Calculated properties

[GGA-PBEsol] Ti3Pt (Pm-3m): volume of the unit cell = 62.64 Å³, number of atoms in the cell = 4
[SevenNet-l3i5 (machine-learned potential)] H2SnMoO6 (#148): volume of the unit cell (hexagonal axes) = 279.0 Å³, number of atoms in the cell = 30, volume per atom = 9.301 Å³
[GGA-PBEsol] Cs2K2ZrSe4 (C222): volume of the unit cell = 864.3 Å³, number of atoms in the cell = 18
[PET-OMAD-S (machine-learned potential)] Cu2ZnZrSe4 (#82): volume of the unit cell = 359.6 Å³, number of atoms in the cell = 16
[SevenNet-l3i5 (machine-learned potential)] hafnium(IV) silicate (HfSiO4) (#216): volume of the unit cell (24 atoms) = 561.2 Å³
[r²SCAN] In3AlPAs3 (#25): volume of the unit cell = 209.9 Å³, number of formula units Z = 1, volume per atom = 26.24 Å³
[r²SCAN] Li3Tl (#225): volume of the unit cell (Z = 4) = 292.8 Å³, volume per atom = 18.30 Å³
[GGA-PBEsol] LiCo2H2 (#164): volume of the unit cell = 35.80 Å³, number of atoms in the cell = 5
[MACE-MPA-0 (machine-learned potential)] quartz (silicon(IV) oxide) (#154): volume of the unit cell = 120.3 Å³, number of atoms in the cell = 9, volume per atom = 13.37 Å³
[r²SCAN] NaH2F3 (#62): volume of the unit cell = 260.4 Å³, number of formula units Z = 4
[r2SCAN+D3(BJ)-ATM] Sc3PtZn2 (#164): volume of the unit cell = 107.0 Å³, number of atoms in the cell = 6, volume per atom = 17.83 Å³
[r²SCAN] Zr6InSn (#187): volume of the unit cell = 179.0 Å³, number of formula units Z = 1, volume per atom = 22.37 Å³